Computed values

rhombohedral GeNi₃PbS₂ (space group #166) by r2SCAN => net magnetic moment 0.00 μB/formula unit
orthorhombic CoFe₂Sn₃ (space group #65) by HSE06 => total spin moment 7.58 μB per formula unit
magnesite (magnesium carbonate) (space group #167) by PBE0 => net magnetic moment 0.00 μB/formula unit
Ag16ScGa7B8Se32 (space group I-4) by HSE06 => magnetic moment 0.00 μB per formula unit
Li2ZnGa (space group R-3m) by r²SCAN+rVV10 => net magnetic moment 0.00 μB/formula unit
tetragonal CoFeMnSi (space group #82) by PBE (remark: another spin order may be lower) => magnetic moment 5.93 μB/formula unit
tetragonal As₂GdNi₂ (space group #129) by r2SCAN (remark: the magnetic order is undecided) => net moment 0.00 μB per formula unit
monoclinic CuNiO₅S (space group #15) by r²SCANh => total spin moment 0.00 μB/formula unit
rhombohedral F₆SnZr (space group #148) by r²SCAN+U => total magnetic moment per formula unit 0.00 μB
rhombohedral Co₂Fe₆Mn (space group #148) by MS0 (remark: another spin order may be lower) => total spin moment 19.25 μB per formula unit
monoclinic O₆TiV₂ (space group #8) by r²SCAN+U => net magnetic moment per formula unit 0.00 μB
V4GeTe8 (space group F-43m) by HSE06 => net magnetic moment 7.35 μB/formula unit
RuO2 (space group Pa-3) by PBE0 (remark: in its own antiferromagnetic order) => net magnetic moment per formula unit 0.00 μB
tetragonal FeOPdTe (space group #129) by r2SCAN (remark: doubtful: it relaxed to a cell whose proportions differ from the given one's by over 8%; other calculations of this phase find no net moment) => total spin moment per formula unit 4.30 μB
Ba2YTaO6 (space group I4/m) by r2SCAN => net moment per formula unit 0.00 μB
rhombohedral MgNi₄O₈ (space group #160) by r²SCAN+U => total spin moment 0.00 μB per formula unit
K2ScPaTe4 (space group P2/m) by r²SCAN+rVV10 => magnetic moment per formula unit 0.00 μB
alpha-tin monoselenide (space group #62) by r2SCAN => net magnetic moment 0.00 μB per formula unit
hexagonal BaO₁₁V₆ (space group #194) by revPBE => magnetic moment 10.00 μB/formula unit
trigonal AlCu₂LaSe₄ (space group #152) by r2SCAN => net moment 0.00 μB per formula unit
Ti2NbV (space group F-43m) by r2SCAN => total magnetic moment per formula unit 0.25 μB
NaCr3Te3 (space group P63/m) by r2SCAN => magnetic moment 0.00 μB per formula unit
orthorhombic Cu₃O₄Sr (space group #65) by r²SCAN-L (remark: other calculations of this phase find no net moment) => net magnetic moment per formula unit 0.99 μB
A15 Mo3Pt (space group Pm-3n) by PBEsol => magnetic moment 0.00 μB per formula unit